Computed values

Calculations on the (110) surface of ZrTiFe2 [P4/mmm] (4.3 Å film) with PBEsol+DMFT yield a Sommerfeld constant of 39.284 mJ/(mol K²).
Calculations on NbMnRuGa [F-43m, No. 216] (-1.5% biaxial strain in the (001) plane) with PBEsol+DMFT yield a Sommerfeld constant of 24.500 mJ/(mol K²).
Calculations on Ta4Fe5Ge [P4/mmm, No. 123] with PBEsol+DMFT yield a Sommerfeld constant of 98.63 mJ/(mol K²).
Calculations on Rh3AgGa2 [P2/m, No. 10] with PBEsol+DMFT yield a Sommerfeld constant of 9.816 mJ/(mol K²).
With PBEsol+DMFT, we obtain for Cu2WSe5 [C2/m, No. 12] a Sommerfeld constant of 7.224 mJ/(mol K²).
With PBEsol+DMFT, we obtain for TaTcIrAl [F-43m, No. 216] a Sommerfeld constant of 0.416 mJ/(mol K²).
Calculations on Cu6ZnO8 [Fm-3m] (-0.5% uniaxial strain along [111]) with PBEsol+DMFT yield a Sommerfeld constant of 49.42 mJ/(mol K²).
Calculations on Ti4CoSe8 [C2/m, No. 12] (on the lattice of Ti4CoS8) with PBEsol+DMFT yield a Sommerfeld constant of 24.41 mJ/(mol K²).
With PBEsol+DMFT, we obtain for Fe [Fm-3m, No. 225] a Sommerfeld constant of 7.327 mJ/(mol K²). Experiment gives Fe (Im-3m) a Sommerfeld coefficient of 4.98 mJ/(mol K²) (low temperature, low-temperature heat capacity).
With PBEsol+DMFT, we obtain for the (100) surface of La2Cu2O5 [C2/m] (6.1 Å film) (remark: doubtful: the run may have ended in a false, metastable or unconverged electronic or spin state) a Sommerfeld constant of 28.791 mJ/(mol K²).
With PBEsol+DMFT, we obtain for MoPt2 [I4/mmm] (on the lattice of TaPt2) a Sommerfeld constant of 5.652 mJ/(mol K²).
Calculations on TiAgZn2 [Fm-3m, No. 225] with PBEsol+DMFT yield a Sommerfeld constant of 8.284 mJ/(mol K²).
Calculations on LaCuO3 [R-3c] (-0.5% biaxial strain in the (0001) plane) with PBEsol+DMFT yield a Sommerfeld constant of 3.635 mJ/(mol K²).
Calculations on Y2TaNbSn2 [P-4m2, No. 115] (+4.5% shear strain between [110] and [001]) with PBEsol+DMFT yield a Sommerfeld constant of 19.038 mJ/(mol K²).
Calculations on HfTaCr2C4 [R-3m, No. 166] with PBEsol+DMFT yield a Sommerfeld constant of 29.640 mJ/(mol K²).
With PBEsol+DMFT, we obtain for L12 TiAl3 [Pm-3m] a Sommerfeld constant of 6.072 mJ/(mol K²).